DFT results

## 2H-WSe2 (space group P63/mmc), Ir on W's site, in the growth that favours it most
r2SCAN+rVV10 with HSE06 band edges results
remark: further charges may be stable
formation energy with Fermi level in mid gap: 2.65 eV

## KCl$_{2}$ (space group I4/mmm)
DFT-HSE06 results
lowest optical phonon at the zone centre (negative if imaginary): 34.20 cm⁻¹

## Y$_{2}$SnN (space group P6$_{3}$/mmc), O atom occupying a N lattice site, site fraction 1/8
DFT-PBEsol results
substitution energy: -2.2 eV

## NaLiCu2Cl4 (space group I-42m)
DFT-HSE06 results
calculated least direct gap: 3.51 eV
calculated band gap with spin-orbit coupling: 3.43 eV

## La$_{2}$SnS$_{5}$ (space group Pbam), H interstitial, at the allowed chemical potentials that minimize its formation energy
r2SCAN with HSE06 band edges results
formation energy with Fermi level in mid gap: 0.53 eV

## HfZrSiO$_{6}$ (space group P3m1), at the lattice parameters of HfZrTiO$_{6}$
HSEsol results
calculated band gap: 3.8 eV

## GeO$_{2}$/Ge(100), slab 2 of 3
r2SCAN+rVV10 results
remark: an idealized interface; not checked against measurements
inverse interface capacitance with relaxed ions: 1.9 m²/F
added equivalent oxide thickness with relaxed ions: 0.7 Å

## amorphous Ta–Ti–Hf–O (18.5 at.% Ta, 8.5 at.% Ti, 3.3 at.% Hf and 69.7 at.% O)
r2SCAN+rVV10 results
remark: a learned potential made the glass
electronic dielectric constant: 4.54
static dielectric constant: 20.0

## Ca$_{3}$SiO (space group Imma)
HSE06+SOC results
undoped conductivity over relaxation time (300 K): 2e-05 ×10¹⁸ per Ω m s
undoped conductivity over relaxation time (600 K): 0.019 ×10¹⁸ per Ω m s
undoped conductivity over relaxation time (900 K): 0.23 ×10¹⁸ per Ω m s

## Zn$_{2}$Sn$_{2}$As$_{3}$N (space group C2)
DFT-r2SCAN results
bulk over shear modulus: 1.90
longitudinal sound speed: 4.70 km/s
transverse sound speed: 2.61 km/s
mean sound speed: 2.91 km/s
Debye temperature: 311 K
minimum lattice thermal conductivity: 0.71 W/(m K)

## WV$_{2}$Si$_{6}$ (space group C222)
DFT-PBEsol results
remark: without LO-TO splitting
highest zone-center phonon: 450 cm-1

## ScAlCO (space group P6$_{3}$mc), N atom occupying a C lattice site
r2SCAN with HSE06 band edges results
remark: further charges may be stable
transition level above valence band (+1/0): 2.15 eV
transition level below conduction band (+1/0): 0.02 eV

## C2/m Pt3Si(110) on Im-3m V(110)
r2SCAN+rVV10 results
work of separation: 5.33 J/m²
shortest distance across: 2.48 Å
contact potential: 0.56 eV

## CuAu$_{3}$Te$_{4}$ (11$\bar{4}$) surface (space group C2/m)
r2SCAN+rVV10 results
work function: 4.8 eV

## CuSc2Te2F4 (space group Amm2)
r2SCAN+rVV10 results
volume: 20 Å³/atom

## VSnSb (space group Fddd)
DFT-r2SCAN results
remark: metallic, and in good metals electrons carry most of the heat
bulk over shear modulus: 0.98
longitudinal sound speed: 4.64 km/s
transverse sound speed: 3.05 km/s
mean sound speed: 3.34 km/s
Debye temperature: 364 K
minimum lattice thermal conductivity: 0.80 W/(m K)